r2SCAN predicts that the interface between Zr3Ga2 and H-terminated diamond(100) has an interface energy of 1.97 J/m².